DFT results

formula, symmetry, theory, net magnetic moment [μB per formula unit]
BiCa3I3, I4_132, r²SCAN+rVV10, 0.00